Simulation summary

Formula  Symmetry  Functional  Remark  Result
NiPd  P4mm  SCAN  another spin order may be lower  total spin moment per formula unit 1.11 μB
AlFe6Ge  P-6m2  r²SCAN  -  net magnetic moment 15.05 μB/formula unit
GePrTi  P4/nmm  r2SCAN+SOC  other calculations of this phase find no net moment  magnetic moment 3.69 μB/formula unit
Cu3Ge2Ir2  Ibam  r²SCAN  -  magnetic moment 0.00 μB/formula unit
Al9Sb7Te3  Imm2  r2SCAN+rVV10  -  net magnetic moment 0.00 μB/formula unit
Mn5Ni  P63/mmc  LDA  another spin order may be lower  total spin moment 3.22 μB per formula unit
As2BaCo8Ge3Mn3  P-4m2  r²SCAN  the magnetic order is undecided  magnetic moment 22.39 μB per formula unit
hexagonal Pd2Si  -  vdW-DF2  -  net magnetic moment 0.00 μB/formula unit